DFT results

compound	symmetry	system	functional	result	observed
Ba₃Fe₂Sc₂GePO₅	I4mm	double counting: following, bands: r2scan, kelvin: 600	r2SCAN+DMFT at 600 K, paramagnetic	calculated paramagnetic-phase band gap from dynamical mean-field theory 0.0 eV; DMFT local moment m_loc on long timescales 1.58 μ_B; DMFT instantaneous local magnetic moment 2.32 μ_B	-
Mn-Fe compound MnFe₈	I4/mmm	-	r2SCAN+DMFT at 600 K with a fixed double counting, paramagnetic	calculated paramagnetic-phase band gap from dynamical mean-field theory 0.0 eV; largest instantaneous local magnetic moment along one axis from DMFT 2.96 μ_B; max. long-lived local moment mz (DMFT, PM phase) 2.38 μ_B	-
MnNbN (manganese niobium nitride)	P4/nmm	double counting: following, bands: pbesol, kelvin: 600	PBEsol+DMFT at 600 K, paramagnetic	calculated paramagnetic-phase band gap from dynamical mean-field theory 0.0 eV; DMFT mass enhancement 1/Z 2.64; coefficient of the T-linear electronic heat capacity per formula unit in DMFT 29.2 mJ/(mol K²); max. long-lived local moment mz (DMFT, PM phase) 1.19 μ_B; largest instantaneous local magnetic moment along one axis from DMFT 2.23 μ_B	-
Cr₂N (chromium nitride)	P3̄1m	double counting: following, bands: pbesol, kelvin: 600	PBEsol+DMFT at 600 K, paramagnetic	calculated paramagnetic-phase band gap from dynamical mean-field theory 0.0 eV; DMFT mass enhancement 1/Z 2.03; coefficient of the T-linear electronic heat capacity per formula unit in DMFT 20.8 mJ/(mol K²); DMFT local moment m_loc on long timescales 0.89 μ_B; DMFT instantaneous local magnetic moment 2.24 μ_B	Cr2N (P-31m): band gap = 0 eV (metallic, no gap)
Nb₃Mn₃ZnSi₂ (niobium manganese zinc silicide)	P6̄2m	double counting: fixed, bands: r2scan, kelvin: 600	r2SCAN+DMFT at 600 K with a fixed double counting, paramagnetic	calculated paramagnetic-phase band gap from dynamical mean-field theory 0.0 eV; max. long-lived local moment mz (DMFT, PM phase) 0.86 μ_B; largest instantaneous local magnetic moment along one axis from DMFT 2.24 μ_B	-
HfWN₂ (hafnium tungsten nitride)	Pnma	u: 3.8, j: 0.53, double counting: following, bands: pbesol, kelvin: 600	PBEsol+DMFT at 600 K with U = 3.8 eV and J = 0.53 eV, paramagnetic	calculated paramagnetic-phase band gap from dynamical mean-field theory 0.0 eV; DMFT mass enhancement 1/Z 1.06; coefficient of the T-linear electronic heat capacity per formula unit in DMFT 2.6 mJ/(mol K²); max. long-lived local moment mz (DMFT, PM phase) 0.06 μ_B; largest instantaneous local magnetic moment along one axis from DMFT 1.659 μ_B	-
Ni-Pd-Cu compound NiPd₂Cu	P4/mmm	double counting: fixed, bands: pbesol, kelvin: 600	PBEsol+DMFT at 600 K with a fixed double counting, paramagnetic	calculated paramagnetic-phase band gap from dynamical mean-field theory 0.0 eV; DMFT mass enhancement 1/Z 1.87; coefficient of the T-linear electronic heat capacity per formula unit in DMFT 34.5 mJ/(mol K²); max. long-lived local moment mz (DMFT, PM phase) 0.64 μ_B; largest instantaneous local magnetic moment along one axis from DMFT 1.07 μ_B	-
Co3Ni6Pd2H5	P-3m1	double counting: fixed, bands: r2scan, kelvin: 600	r2SCAN+DMFT at 600 K with a fixed double counting, paramagnetic	calculated paramagnetic-phase band gap from dynamical mean-field theory 0.0 eV; max. long-lived local moment mz (DMFT, PM phase) 1.40 μ_B; largest instantaneous local magnetic moment along one axis from DMFT 1.82 μ_B	-
La-Co-Ga compound La₃Co₂Ga₃	Cmcm	double counting: fixed, bands: r2scan, kelvin: 600	r2SCAN+DMFT at 600 K with a fixed double counting, paramagnetic	calculated paramagnetic-phase band gap from dynamical mean-field theory 0.0 eV; DMFT mass enhancement 1/Z 1.50; coefficient of the T-linear electronic heat capacity per formula unit in DMFT 28.3 mJ/(mol K²); max. long-lived local moment mz (DMFT, PM phase) 0.48 μ_B; largest instantaneous local magnetic moment along one axis from DMFT 1.51 μ_B	-
NiV2Te2O10	P-1	double counting: following, bands: r2scan, kelvin: 600	r2SCAN+DMFT at 600 K with no U on the anions, paramagnetic	calculated paramagnetic-phase band gap from dynamical mean-field theory 2.08 eV; max. long-lived local moment mz (DMFT, PM phase) 1.78 μ_B; largest instantaneous local magnetic moment along one axis from DMFT 1.85 μ_B	-
MgNi3S4	R-3m	double counting: fixed, bands: r2scan, kelvin: 600	r2SCAN+DMFT at 600 K with a fixed double counting, paramagnetic	calculated paramagnetic-phase band gap from dynamical mean-field theory 0.0 eV; max. long-lived local moment mz (DMFT, PM phase) 0.53 μ_B; largest instantaneous local magnetic moment along one axis from DMFT 1.16 μ_B	-
B2 FeCo	Pm-3m	-	r2SCAN+DMFT at 600 K with a fixed double counting, paramagnetic	calculated paramagnetic-phase band gap from dynamical mean-field theory 0.0 eV; largest instantaneous local magnetic moment along one axis from DMFT 2.65 μ_B; max. long-lived local moment mz (DMFT, PM phase) 2.37 μ_B	FeCo (phase not stated): band gap = 0 eV (metallic, no gap)